(001) BaAg2GeS4 surface (I222, #23), 15.9-Å-thick slab by HLE17 → surface ionization potential 6.45 eV
Mg2SnSiP4 (I-4, #82), C_P by DD-RSH-CAM → ε(0/1−) − E_v 0.59 eV, E_c − ε(0/1−) 1.91 eV
C2H6N10S2 (P-1), at 4.5 GPa by rVV10 → softest optical mode frequency at q = 0 (negative if unstable) 120.5 1/cm
Ga4SnS7 (Pc, #7), F_S, lattice site 2a (0.36 0.42 0.69), growth environment most favourable for its incorporation by r²SCAN with HSE06 band edges (remark: further charges may be stable) → E_f(q = +1, E_F = E_VBM) -0.79 eV, E_f(q = 0, E_F = E_VBM) 1.63 eV, E_f(q = -1, E_F = E_VBM) 3.43 eV, E_f(q = -2, E_F = E_VBM) 6.37 eV, E_f(q = -3, E_F = E_VBM) 9.18 eV